Calculated properties

* BaMg8Ag4 in I4/mmm: r2SCAN meta-GGA elastic shear modulus 15.4 GPa, Young's modulus of elasticity 41.8 GPa, Poisson coefficient 0.35, mass density 4.41 g cm⁻³, bulk modulus −V(∂P/∂V) 48.0 GPa, Ranganathan–Ostoja-Starzewski anisotropy index 2.8
* C5H4N2O5Pb in P21/c: r2SCAN+rVV10 elastic shear modulus 13.2 GPa, Young's modulus of elasticity 35.9 GPa, Poisson coefficient 0.36, mass density 3.71 g cm⁻³, bulk modulus −V(∂P/∂V) 34.8 GPa, Ranganathan–Ostoja-Starzewski anisotropy index 5.1
* Sc2Ni2In in Cmmm: r2SCAN meta-GGA elastic shear modulus 40 GPa, Young's modulus of elasticity 105 GPa
* Sn₂Ag₃GeTe₆ in C2/m: r2SCAN+rVV10 elastic shear modulus 28.0 GPa, Young's modulus of elasticity 72.9 GPa, Poisson coefficient 0.30, mass density 7.32 g cm⁻³, bulk modulus −V(∂P/∂V) 61.0 GPa, Ranganathan–Ostoja-Starzewski anisotropy index 0.61
* IrBi2 in C2/m: r2SCAN+rVV10 elastic shear modulus 18.1 GPa, Young's modulus of elasticity 48.8 GPa, Poisson coefficient 0.35, mass density 13.1 g cm⁻³, bulk modulus −V(∂P/∂V) 48.0 GPa, Ranganathan–Ostoja-Starzewski anisotropy index 3.8
* K2ZnH4 in Pnma: r2SCAN meta-GGA elastic shear modulus 13.1 GPa, Young's modulus of elasticity 32.0 GPa, Poisson coefficient 0.22, mass density 2.16 g cm⁻³, bulk modulus −V(∂P/∂V) 19.0 GPa, Ranganathan–Ostoja-Starzewski anisotropy index 0.02
* Zr3Mn8Zn in P3m1: r2SCAN meta-GGA elastic shear modulus 59.4 GPa, Young's modulus of elasticity 142 GPa, Poisson coefficient 0.19, mass density 6.75 g cm⁻³, bulk modulus −V(∂P/∂V) 77.3 GPa, Ranganathan–Ostoja-Starzewski anisotropy index 0.23
* Al₄CoLa in Pmma: r2SCAN meta-GGA elastic shear modulus 65 GPa, Young's modulus of elasticity 156 GPa
* BaTi2F10 in C2/c: r2SCAN meta-GGA elastic shear modulus 21.2 GPa, Young's modulus of elasticity 55.9 GPa, Poisson coefficient 0.32, mass density 3.95 g cm⁻³, bulk modulus −V(∂P/∂V) 51.4 GPa, Ranganathan–Ostoja-Starzewski anisotropy index 2.0
* Zn2CoO4 in P4122: r2SCAN+U elastic shear modulus 69.2 GPa, Young's modulus of elasticity 185 GPa, Poisson coefficient 0.33, mass density 5.97 g cm⁻³, bulk modulus −V(∂P/∂V) 185 GPa, Ranganathan–Ostoja-Starzewski anisotropy index 0.38
* HfCo₂Ge in Fm-3m: r2SCAN meta-GGA elastic shear modulus 81.2 GPa, Young's modulus of elasticity 213 GPa, Poisson coefficient 0.31, mass density 11.4 g cm⁻³, bulk modulus −V(∂P/∂V) 190 GPa, Ranganathan–Ostoja-Starzewski anisotropy index 0.25
* AlFe₂Li₅O₈ in C2: r2SCAN+U elastic shear modulus 98 GPa, Young's modulus of elasticity 232 GPa
* Al₃NiMg₂ in P6₃/mmc: r2SCAN meta-GGA elastic shear modulus 58.8 GPa, Young's modulus of elasticity 145 GPa, Poisson coefficient 0.23, mass density 3.22 g cm⁻³, bulk modulus −V(∂P/∂V) 89.7 GPa, Ranganathan–Ostoja-Starzewski anisotropy index 0.12
* V₂TiBaO₈ in P-3m1: r2SCAN meta-GGA elastic shear modulus 36.6 GPa, Young's modulus of elasticity 94.7 GPa, Poisson coefficient 0.30, mass density 3.69 g cm⁻³, bulk modulus −V(∂P/∂V) 73.6 GPa, Ranganathan–Ostoja-Starzewski anisotropy index 0.59
* Y₆C₃Se₂ in C2/m: r2SCAN meta-GGA elastic shear modulus 58.1 GPa, Young's modulus of elasticity 142 GPa, Poisson coefficient 0.23, mass density 5.12 g cm⁻³, bulk modulus −V(∂P/∂V) 86.1 GPa, Ranganathan–Ostoja-Starzewski anisotropy index 0.19
* IrS₂ (iridium disulfide) in C2/m: r2SCAN meta-GGA elastic shear modulus 70.8 GPa, Young's modulus of elasticity 177 GPa, Poisson coefficient 0.25, mass density 8.52 g cm⁻³, bulk modulus −V(∂P/∂V) 102 GPa, Ranganathan–Ostoja-Starzewski anisotropy index 1.4; vs observed: IrS2 (Pnma): density = 8.43 g/cm³ (300 K)
* ScHfSb in P4/nmm: r2SCAN meta-GGA elastic shear modulus 41 GPa, Young's modulus of elasticity 108 GPa
* SnGaAg₂Te₄ in Fmm2: r2SCAN+rVV10 elastic shear modulus 11.0 GPa, Young's modulus of elasticity 30.1 GPa, Poisson coefficient 0.38, mass density 5.86 g cm⁻³, bulk modulus −V(∂P/∂V) 37.7 GPa, Ranganathan–Ostoja-Starzewski anisotropy index 1.1
* Mo3Cr in Fm-3m: r2SCAN meta-GGA elastic shear modulus 121 GPa, Young's modulus of elasticity 308 GPa
* InZn₂Ti₅ in I4/mmm: r2SCAN meta-GGA elastic shear modulus 58.8 GPa, Young's modulus of elasticity 150 GPa, Poisson coefficient 0.27, mass density 5.98 g cm⁻³, bulk modulus −V(∂P/∂V) 110 GPa, Ranganathan–Ostoja-Starzewski anisotropy index 1.7
* KZnScS3 in Cmcm: r2SCAN meta-GGA elastic shear modulus 20 GPa, Young's modulus of elasticity 50 GPa
* Sm₂BaS₄ in Pnma: r2SCAN+rVV10 elastic shear modulus 30.8 GPa, Young's modulus of elasticity 78.0 GPa, Poisson coefficient 0.27, mass density 5.07 g cm⁻³, bulk modulus −V(∂P/∂V) 52.2 GPa, Ranganathan–Ostoja-Starzewski anisotropy index 0.42; vs observed: density = 4.98 g/cm³ (CaFe2O4 type, X-ray density)
* Pd₄Ni₂P₃ in Amm2: r2SCAN meta-GGA elastic shear modulus 27.8 GPa, Young's modulus of elasticity 78.8 GPa, Poisson coefficient 0.42, mass density 8.87 g cm⁻³, bulk modulus −V(∂P/∂V) 154 GPa, Ranganathan–Ostoja-Starzewski anisotropy index 2.2
* Ba3LaNb2O9 in P-3m1: r2SCAN meta-GGA elastic shear modulus 61.3 GPa, Young's modulus of elasticity 159 GPa, Poisson coefficient 0.29, mass density 6.25 g cm⁻³, bulk modulus −V(∂P/∂V) 126 GPa, Ranganathan–Ostoja-Starzewski anisotropy index 0.68
* V₃Mn₃Ag₂O₁₂ in C2/c: r2SCAN+U elastic shear modulus 28.4 GPa, Young's modulus of elasticity 78.0 GPa, Poisson coefficient 0.38, mass density 4.87 g cm⁻³, bulk modulus −V(∂P/∂V) 99.6 GPa, Ranganathan–Ostoja-Starzewski anisotropy index 0.81
* IrSc₂O₆ in P4₂/mnm: r2SCAN meta-GGA elastic shear modulus 77 GPa, Young's modulus of elasticity 205 GPa
* RuNiW₂ in P4/mmm: r2SCAN meta-GGA elastic shear modulus 132 GPa, Young's modulus of elasticity 346 GPa, Poisson coefficient 0.31, mass density 15.8 g cm⁻³, bulk modulus −V(∂P/∂V) 305 GPa, Ranganathan–Ostoja-Starzewski anisotropy index 2.0
* Al₁₀ZnO₁₆ in R3m: r2SCAN+rVV10 elastic shear modulus 115 GPa, Young's modulus of elasticity 293 GPa
* Zn₄IrRhGe₂ in P-6m2: r2SCAN meta-GGA elastic shear modulus 55.7 GPa, Young's modulus of elasticity 148 GPa, Poisson coefficient 0.33, mass density 9.53 g cm⁻³, bulk modulus −V(∂P/∂V) 142 GPa, Ranganathan–Ostoja-Starzewski anisotropy index 0.89
* PtEr₂ in Pnma: r2SCAN meta-GGA elastic shear modulus 26.9 GPa, Young's modulus of elasticity 72.6 GPa, Poisson coefficient 0.35, mass density 12.2 g cm⁻³, bulk modulus −V(∂P/∂V) 80.0 GPa, Ranganathan–Ostoja-Starzewski anisotropy index 0.41
* IrMnLaSi₂ in I-4m2: r2SCAN meta-GGA elastic shear modulus 83.9 GPa, Young's modulus of elasticity 207 GPa, Poisson coefficient 0.23, mass density 8.30 g cm⁻³, bulk modulus −V(∂P/∂V) 128 GPa, Ranganathan–Ostoja-Starzewski anisotropy index 0.18
* InZn₃Ag₄ in Immm: r2SCAN meta-GGA elastic shear modulus 21.2 GPa, Young's modulus of elasticity 59.0 GPa, Poisson coefficient 0.39, mass density 9.16 g cm⁻³, bulk modulus −V(∂P/∂V) 90.0 GPa, Ranganathan–Ostoja-Starzewski anisotropy index 9.1